{"compound": "tetragonal AlMnV", "space_group": "P4/nmm, tetragonal", "method": "r2SCAN with spin–orbit coupling", "orbital moments (spins along c, V) [μB]": -0.024, "orbital moments (spins along a, V) [μB]": -0.020}